First-principles data

* GeSSe (Cc): mBEEF unit cell volume 325.2 Å³, number of formula units Z 4, volume per atom 27.10 Å³
* Co2NiGe2 (Pmma): r2SCAN meta-GGA unit cell volume (Z = 2) 122.7 Å³, volume per atom 12.27 Å³
* Au2GaSn2 (Cmc21): DFT (PBEsol) unit cell volume 472.8 Å³, number of atoms in the cell 20, volume per atom 23.64 Å³
* Pt$_{3}$O$_{8}$ (R$\bar{3}$): DFT (PBEsol) unit cell volume (hexagonal axes, Z = 3) 347.6 Å³
* CdCl$_{2}$ (cadmium dichloride) (P$\bar{3}$m1): PBE+D3(BJ) unit cell volume (Z = 1) 74.71 Å³
* TiVCrB$_{2}$ (P4$_{2}$/mnm): r2SCAN meta-GGA unit cell volume 199.2 Å³, number of formula units Z 4
* AgBiCu2F8 (I422): r2SCAN+U unit cell volume 322.3 Å³, number of formula units Z 2, volume per atom 13.43 Å³
* B$_{8}$AsP (R3m): r2SCAN+rVV10 unit cell volume (hexagonal axes, Z = 15) 1455 Å³